DFT results

K₂TaSbO₆ [#225] / G0W0 from r2SCAN (with r2SCAN's spin-orbit coupling added) / calculated direct QP gap (G₀W₀+SOC): 5.13 eV / calculated G₀W₀+SOC gap difference E_g(direct) − E_g(fundamental): 0.05 eV
CsHg₂Cl₅ [#11] / G0W0 from r2SCAN (with r2SCAN's spin-orbit coupling added) / calculated direct QP gap (G₀W₀+SOC): 4.96 eV / calculated G₀W₀+SOC gap difference E_g(direct) − E_g(fundamental): 0.26 eV